r2SCAN+U run on monoclinic BaYbCo₄O₇ (#9) finished: mean Ba Bader volume = 24.3 Å^3, mean Yb Bader volume = 12.3 Å^3, mean Co Bader volume = 10.5 Å^3, mean O Bader volume = 13.7 Å^3
r2SCAN run on tetragonal SrAu₂GaSn (#129) finished: mean Sr Bader volume = 19.5 Å^3, mean Au Bader volume = 27.7 Å^3, mean Ga Bader volume = 16.3 Å^3, mean Sn Bader volume = 24.7 Å^3
r2SCAN run on orthorhombic Sc₂CoNi₂ (#71) finished: mean Sc Bader volume = 11.4 Å^3, mean Co Bader volume = 17.6 Å^3, mean Ni Bader volume = 17.9 Å^3
r2SCAN run on Ca2NiZn (Amm2) finished: mean Ca Bader volume = 16.4 Å^3, mean Ni Bader volume = 31.9 Å^3, mean Zn Bader volume = 30.7 Å^3
r2SCAN run on SrHg2 (Imma) finished: mean Sr Bader volume = 20.6 Å^3, mean Hg Bader volume = 32.5 Å^3
r2SCAN+rVV10 run on tetragonal Cs₂ReCl₅F (#107) finished: mean Cs Bader volume = 36.0 Å^3, mean Re Bader volume = 12.9 Å^3, mean Cl Bader volume = 29.7 Å^3, mean F Bader volume = 18.3 Å^3
r2SCAN+U run on K2LiVCl6 (Fm-3m) finished: mean K Bader volume = 22.0 Å^3, mean Li Bader volume = 3.6 Å^3, mean V Bader volume = 9.2 Å^3, mean Cl Bader volume = 30.2 Å^3
r2SCAN run on tetragonal Rh₂Zn₂Ge (#127) finished: mean Rh Bader volume = 17.4 Å^3, mean Zn Bader volume = 12.6 Å^3, mean Ge Bader volume = 15.1 Å^3
r2SCAN run on tetragonal Sc₄Rh₃Pd (#123) finished: mean Sc Bader volume = 10.3 Å^3, mean Rh Bader volume = 23.4 Å^3, mean Pd Bader volume = 23.7 Å^3
r2SCAN+rVV10 run on trigonal FeNb₂S₄ (#164) finished: mean Fe Bader volume = 10.3 Å^3, mean Nb Bader volume = 13.2 Å^3, mean S Bader volume = 20.3 Å^3
r2SCAN run on rhombohedral K₂RuTe₃O₁₂ (#166) finished: mean K Bader volume = 22.5 Å^3, mean Ru Bader volume = 10.6 Å^3, mean Te Bader volume = 8.5 Å^3, mean O Bader volume = 14.6 Å^3
r2SCAN run on orthorhombic TlCdScF₆ (#74) finished: mean Tl Bader volume = 37.1 Å^3, mean Cd Bader volume = 14.5 Å^3, mean Sc Bader volume = 8.0 Å^3, mean F Bader volume = 16.5 Å^3
r2SCAN run on rhombohedral BaRhPt₂In₄ (#166) finished: mean Ba Bader volume = 30.7 Å^3, mean Rh Bader volume = 17.8 Å^3, mean Pt Bader volume = 25.8 Å^3, mean In Bader volume = 21.2 Å^3
r2SCAN run on hexagonal Ti₂Fe₁₂P₇ (#174) finished: mean Ti Bader volume = 10.0 Å^3, mean Fe Bader volume = 10.1 Å^3, mean P Bader volume = 14.1 Å^3
r2SCAN run on tetragonal Co₃Ni₂ (#123) finished: mean Co Bader volume = 10.5 Å^3, mean Ni Bader volume = 10.9 Å^3
r2SCAN+U run on rhombohedral MnAl₂TiO₆ (#146) finished: mean Mn Bader volume = 9.5 Å^3, mean Al Bader volume = 3.2 Å^3, mean Ti Bader volume = 7.0 Å^3, mean O Bader volume = 12.1 Å^3
r2SCAN run on tetragonal Pt₃Ge (#140) finished: mean Pt Bader volume = 16.6 Å^3, mean Ge Bader volume = 11.2 Å^3
r2SCAN run on tetragonal PdAg₂F (#123) finished: mean Pd Bader volume = 16.5 Å^3, mean Ag Bader volume = 15.5 Å^3, mean F Bader volume = 10.8 Å^3
r2SCAN run on tetragonal BaPt₂GeSi (#129) finished: mean Ba Bader volume = 22.6 Å^3, mean Pt Bader volume = 23.8 Å^3, mean Ge Bader volume = 16.7 Å^3, mean Si Bader volume = 13.9 Å^3
r2SCAN run on tetragonal Ti₃WCo₂ (#123) finished: mean Ti Bader volume = 10.0 Å^3, mean W Bader volume = 21.3 Å^3, mean Co Bader volume = 17.1 Å^3
r2SCAN run on orthorhombic YPtSn₃ (#65) finished: mean Y Bader volume = 18.3 Å^3, mean Pt Bader volume = 26.7 Å^3, mean Sn Bader volume = 26.4 Å^3
r2SCAN run on YPt2Zn2 (P21/m) finished: mean Y Bader volume = 14.7 Å^3, mean Pt Bader volume = 24.4 Å^3, mean Zn Bader volume = 14.3 Å^3
r2SCAN run on orthorhombic AgPO₃ (silver(I) metaphosphate) (#62) finished: mean Ag Bader volume = 21.4 Å^3, mean P Bader volume = 2.9 Å^3, mean O Bader volume = 15.0 Å^3
r2SCAN+U+rVV10 run on TlPbMnCl5 (C2/c) finished: mean Tl Bader volume = 33.3 Å^3, mean Pb Bader volume = 24.4 Å^3, mean Mn Bader volume = 14.3 Å^3, mean Cl Bader volume = 34.5 Å^3
r2SCAN run on huntite-type dysprosium aluminoborate finished: mean Dy Bader volume = 13.3 Å^3, mean Al Bader volume = 3.2 Å^3, mean B Bader volume = 1.4 Å^3, mean O Bader volume = 12.6 Å^3
r2SCAN+rVV10 run on orthorhombic Tl₂SrThCl₈ (#47) finished: mean Tl Bader volume = 30.1 Å^3, mean Sr Bader volume = 19.2 Å^3, mean Th Bader volume = 19.8 Å^3, mean Cl Bader volume = 30.3 Å^3
r2SCAN run on cubic CaMgZnIn (#216) finished: mean Ca Bader volume = 14.2 Å^3, mean Mg Bader volume = 8.1 Å^3, mean Zn Bader volume = 29.2 Å^3, mean In Bader volume = 39.2 Å^3
r2SCAN+U run on monoclinic BaYbFe₄O₇ (#4) finished: mean Ba Bader volume = 24.1 Å^3, mean Yb Bader volume = 12.6 Å^3, mean Fe Bader volume = 10.7 Å^3, mean O Bader volume = 14.2 Å^3
r2SCAN run on ZrNb3Ru4 (Pmmm) finished: mean Zr Bader volume = 12.6 Å^3, mean Nb Bader volume = 13.6 Å^3, mean Ru Bader volume = 19.1 Å^3
r2SCAN run on monoclinic Nb₄Zn (#12) finished: mean Nb Bader volume = 17.6 Å^3, mean Zn Bader volume = 16.4 Å^3
r2SCAN run on Mg3Rh2IrIn3 (P-62m) finished: mean Mg Bader volume = 5.7 Å^3, mean Rh Bader volume = 23.7 Å^3, mean Ir Bader volume = 30.4 Å^3, mean In Bader volume = 20.7 Å^3
r2SCAN run on cubic KCaRhH₆ (#216) finished: mean K Bader volume = 17.4 Å^3, mean Ca Bader volume = 14.8 Å^3, mean Rh Bader volume = 17.2 Å^3, mean H Bader volume = 9.4 Å^3